compound  symmetry  theory  entropy of lattice vibrations at 50 K [J/(mol K)]  entropy of lattice vibrations at 100 K [J/(mol K)]  entropy of lattice vibrations at 200 K [J/(mol K)]  entropy of lattice vibrations at 298 K [J/(mol K)]  entropy of lattice vibrations at 600 K [J/(mol K)]  entropy of lattice vibrations at 1000 K [J/(mol K)]  experimental value
BaGd2PtO5  P4/mbm  r²SCAN  23.4  77.4  171.0  242.1  384.3  495.0  -
Fe2SiO4  R-3  r2SCAN+U  4.2  22.4  71.4  116.2  216.3  300.3  Fe2SiO4 (Pnma): standard entropy 148.32 J/(mol K) (298 K)
GaAlSb2  #122  r2SCAN+rVV10  20.4  52.8  104.4  140.0  207.2  257.6  -
Nd2MgTiO6  P21/c  r²SCAN  12  46  124  194  346  468  -
Au2Se  #129  r2SCAN+rVV10  34.8  70.5  116.1  144.9  196.5  234.3  -
Ga2Al3O8  #12  r²SCAN  5  30  107  185  369  525  -
CaMoF6  #148  r2SCAN+U  30.4  79.2  164.8  228.8  356.8  456.0  -
CuNiF4  #14  r2SCAN+U  7.8  34.2  91.8  138.6  234.0  308.4  -
GaCrTeO6  P42nm  r2SCAN+U  3.6  22.5  79.2  134.1  262.8  370.8  -
Sr4GeN4  C2/c  r²SCAN  21.6  72.9  166.5  237.6  380.7  492.3  -
CuZn2GaSe4  #160  r²SCAN  49.6  124.0  236.8  311.2  447.2  548.0  -
Ba3MgSb2O9  P63/mmc  r²SCAN  32  105  243  354  584  768  -
Ag2HgGeS4  #7  r²SCAN  71.2  139.2  242.4  312.8  446.4  547.2  -
Ba3SeS2  #71  r2SCAN+rVV10  36.6  100.2  190.2  247.2  349.8  426.0  -
La2GeS5  #14  r²SCAN  27.2  84.8  183.2  252.8  385.6  486.4  -
CaTi3O7  #62  r²SCAN  10  44  125  198  358  490  -
TaV2O6  #38  r2SCAN+U  7.2  30.6  92.7  152.1  285.3  394.2  -
Ba2SiTe2S2  #11  r2SCAN+rVV10  49.0  116.2  210.0  272.3  389.2  476.7  -
CsCdP3O9  #62  r²SCAN  41  104  209  291  479  640  -
ZnGeAsP  #9  r²SCAN  11.6  37.2  84.0  118.4  184.4  234.4  -
AgGa5Se4S4  #111  r²SCAN  63  168  343  466  700  876  -
CaMn(BO3)2  #148  r2SCAN+U  4  23  78  132  260  374  -
CuInSiS4  I-4  r²SCAN  23.8  67.2  143.5  200.9  313.6  401.1  -
GaSiSe  #166  r2SCAN+rVV10  9.3  29.1  63.9  89.1  138.0  175.5  -
Sr3Zn2P4  C2/m  r²SCAN  28.8  99.9  217.8  298.8  450.9  564.3  -
Ga2Se2S  Cc  r²SCAN  23.0  61.5  125.0  169.0  253.0  315.5  -
Mg2Al2S5  #164  r2SCAN+rVV10  11.7  51.3  140.4  212.4  357.3  468.9  -
barium divanadate (Ba2V2O7)  #2  r²SCAN  31  88  189  265  428  560  -
CaMgB14  Imma  r²SCAN  2  13  58  120  306  485  -
BiMnO3  Pnma  r2SCAN+U  13.0  37.0  84.5  122.5  201.5  263.5  -
α-quartz SiO2  P3221  r²SCAN  2.7  9.9  26.1  41.4  78.9  112.8  standard entropy 41.84 J/(mol K) (quartz, 298.15 K)
Mg30MnFeO32  #47  r2SCAN+U  6  96  480  896  1843  2618  -